First-principles data

GaP(110) (F-43m)/AlInP2(100) (P-4m2) [zincblende (110)] stack | r2SCAN+rVV10 with HSE06 band edges (remark: not checked against measurements) | valence band discontinuity ΔEv (positive if higher in the film): 0.15 eV | conduction band discontinuity ΔEc (positive if higher in the film): 0.17 eV
wurtzite ZnO (space group P63mc), N on O's site next to S on O's site | DFT-HSE06 (remark: N_O–S_O can rearrange into a lower defect) | pairing energy for N_{O}•• + S_{O}× -> (N_{O}-S_{O})•• (energy cost of separating the pair): 1.08 eV | pairing energy for N_{O}• + S_{O}× -> (N_{O}-S_{O})• (energy cost of separating the pair): 0.83 eV | pairing energy for N_{O}× + S_{O}× -> (N_{O}-S_{O})× (energy cost of separating the pair): 0.24 eV | pairing energy for N_{O}′ + S_{O}× -> (N_{O}-S_{O})′ (energy cost of separating the pair): 0.01 eV
bismuthinite (Bi2S3) (space group Pnma) | vdW-DF-cx | ΔEf: -0.43 eV atom⁻¹; vs experimental value: formation enthalpy = -143.1 kJ/mol, or -0.2966 eV/atom (orthorhombic, 298 K)
Mg4Ni5Bi4 (space group No. 160) | DFT-r2SCAN | shear elastic modulus: 36.6 GPa | modulus of elasticity: 95.4 GPa | Poisson's ratio (μ): 0.30 | density ρ: 8.45 g/cm³ | bulk modulus: 80.5 GPa | elastic anisotropy index Aᵁ: 0.25